Simulation summary

Task: estimate the r²SCAN result for BaZn12 in I4/mmm.
Answer: Re εr at 633 nm wavelength -23 and imaginary part of the relative permittivity at 633 nm 38

Q: What does r²SCAN give for La2CuGa in Pmmn?
A: The Re εr at 633 nm wavelength is -7.9 and the imaginary part of the relative permittivity at 633 nm is 24.

Task: estimate the r²SCAN result for SrAgSn2 in Cmcm.
Answer: Re εr at 633 nm wavelength 3.2 and imaginary part of the relative permittivity at 633 nm 18

Task: estimate the r²SCAN result for Ta2Cu in I4/mmm.
Answer: Re εr at 633 nm wavelength -2.1 and imaginary part of the relative permittivity at 633 nm 19

Q: What does r²SCAN give for Mg4MoRh5 in P4/mmm?
A: The Re εr at 633 nm wavelength is -5.4 and the imaginary part of the relative permittivity at 633 nm is 19.

Task: estimate the r²SCAN result for BaMgRuIn2 in P4/mmm.
Answer: Re εr at 633 nm wavelength 12 and imaginary part of the relative permittivity at 633 nm 15

Q: What does r²SCAN give for Ag3Au3In2 in Pmmm?
A: The Re εr at 633 nm wavelength is -20 and the imaginary part of the relative permittivity at 633 nm is 12.

Task: estimate the r²SCAN result for PtIn2 in C2/m.
Answer: Re εr at 633 nm wavelength -4.8 and imaginary part of the relative permittivity at 633 nm 21

Q: What does r²SCAN give for IrPt2Au in R-3m?
A: The Re εr at 633 nm wavelength is -20 and the imaginary part of the relative permittivity at 633 nm is 26.

Task: estimate the r²SCAN result for TiNbSnC in P6_3mc.
Answer: Re εr at 633 nm wavelength 3.8 and imaginary part of the relative permittivity at 633 nm 15

Task: estimate the r²SCAN result for Sr2Ir3Ge in R-3m.
Answer: Re εr at 633 nm wavelength -13 and imaginary part of the relative permittivity at 633 nm 24

Q: What does r²SCAN give for La3Ir4Sn4 in I-43m?
A: The Re εr at 633 nm wavelength is 6.5 and the imaginary part of the relative permittivity at 633 nm is 26.

Task: estimate the r²SCAN result for Sr4SnBi in P4/mmm.
Answer: Re εr at 633 nm wavelength 9.4 and imaginary part of the relative permittivity at 633 nm 5.7

Q: What does r²SCAN give for Sc5PdAl4 in P4/mmm?
A: The Re εr at 633 nm wavelength is -2.1 and the imaginary part of the relative permittivity at 633 nm is 26.

Q: What does r²SCAN give for GaZr5S8 in C2/m?
A: The Re εr at 633 nm wavelength is 2.6 and the imaginary part of the relative permittivity at 633 nm is 4.0.

Task: estimate the r²SCAN result for La2TiPd3Ge4 in P-4m2.
Answer: Re εr at 633 nm wavelength -0.80 and imaginary part of the relative permittivity at 633 nm 18

Task: estimate the r²SCAN result for Zr3Tc2Au in P4/mmm.
Answer: Re εr at 633 nm wavelength 6.5 and imaginary part of the relative permittivity at 633 nm 23

Q: What does r²SCAN give for Cu4InP10 in R3m?
A: The Re εr at 633 nm wavelength is 14 and the imaginary part of the relative permittivity at 633 nm is 5.0.

Task: estimate the r²SCAN result for Nb2C in P-3m1.
Answer: Re εr at 633 nm wavelength 5.3 and imaginary part of the relative permittivity at 633 nm 24

Q: What does r²SCAN give for La3Pt4Ga4 in Immm?
A: The Re εr at 633 nm wavelength is -2.2 and the imaginary part of the relative permittivity at 633 nm is 16.

Task: estimate the r2SCAN+rVV10 result for RhGeSe4 in C2/m.
Answer: Re εr at 633 nm wavelength 10 and imaginary part of the relative permittivity at 633 nm 18

Task: estimate the r²SCAN result for Y2ScAs2 in P4/mbm.
Answer: Re εr at 633 nm wavelength 8.5 and imaginary part of the relative permittivity at 633 nm 13

Q: What does r²SCAN give for Th2Ga in I4/mcm?
A: The Re εr at 633 nm wavelength is -15 and the imaginary part of the relative permittivity at 633 nm is 28.

Task: estimate the r²SCAN result for Nb2RhPd6 in C2/m.
Answer: Re εr at 633 nm wavelength 4.2 and imaginary part of the relative permittivity at 633 nm 31